Calculated properties

BaRh2In2 (space group C2/m) | DFT-r2SCAN | energy above the convex hull 32 meV atom⁻¹ | atomisation energy per atom 4.04 eV atom⁻¹ | density of states at the Fermi energy 0.32 per eV per atom | bare electronic specific heat coefficient γ 3.75 mJ/(mol K²) | density 7.80 g/cm3